DFT results

crystal; symmetry; functional; result
IrRhIn2; P4/mmm; LDA; volume of the conventional unit cell (4 atoms) 64.32 Å³
Ni6MnO7; R-3m; r2SCAN+U; "volume of the conventional unit cell (hexagonal axes) 394.0 Å³; number of atoms in the cell 42"
Ca2ZnAl; Cmcm; LDA; volume of the conventional unit cell (16 atoms) 370.6 Å³
CsPdTe; C2/m; SevenNet-0 (machine-learned potential); "volume of the conventional unit cell 449.5 Å³; number of formula units Z 4"
ZrNb2N; P4/nmm; PET-OMat-S (machine-learned potential); "volume of the conventional unit cell 124.6 Å³; number of formula units Z 2"
Y2CuPd; Fm-3m; PET-MAD-S 1.6 (machine-learned potential); "volume of the conventional unit cell 337.5 Å³; number of formula units Z 4"
TlS2IO8; C2/m; r2SCAN; volume of the conventional unit cell (24 atoms) 425.3 Å³
Rb2HfF6; P-3m1; HSE06; volume of the conventional unit cell (9 atoms) 163.0 Å³